DFT results

At the hybrid DFT (HSE06) level, CsEuTe3O8 [P-1] shows a calculated least direct gap of 2.41 eV.